SrB2Se6 (Cmc21); r2SCAN+rVV10 and r2SCAN; maximum effective transverse piezoelectric coefficient e31,f: 0.27 C/m2; maximum energy harvesting figure of merit: 1.2 GPa